Computed values

CoFe5Ni [Cm] / MEAM (force field) / unit-cell volume (14 atoms) 162.9 Å³